{"compound": "Ti₂Cu₅Ni₅", "space_group": "Pmmm, #47", "system": "superlattice with a 1 + 1 repeat", "method": "PBEsol", "bulk modulus K [GPa]": 189}